trigonal Si5 Sn3 (P3m1); PET-OMAD-S (machine-learned potential); unit cell volume: 200.2 Å³; number of formula units Z: 1
SO3 (P21/c); SevenNet-l3i5+D3(BJ) (machine-learned potential); unit cell volume: 218.3 Å³; number of atoms in the cell: 16
tetragonal Ti2 V1 Zr1 (P4/mmm); GGA-PBEsol; unit cell volume (4 atoms): 67.98 Å³; volume per atom: 16.99 Å³
tetragonal Fe1 Ge1 N1 U1 (P4/nmm); r²SCAN; unit cell volume: 125.2 Å³; number of atoms in the cell: 8
orthorhombic Hf3 Rh1 (Cmcm); GGA-PBEsol; unit cell volume (Z = 4): 308.4 Å³
vacancy-ordered double perovskite Rb2SnBr6 (Fm-3m); PET-OMat-S+D3(BJ) (machine-learned potential); unit cell volume: 1227 Å³; number of atoms in the cell: 36; volume per atom: 34.09 Å³
cubic strontium fluoride; PET-OMat-S (machine-learned potential); unit cell volume: 201.8 Å³; number of atoms in the cell: 12
tetragonal Fe1 O4 Rb2 Tl1 (I-4); GGA-PBEsol (remark: not the ground state); unit cell volume (Z = 2): 293.5 Å³; volume per atom: 18.34 Å³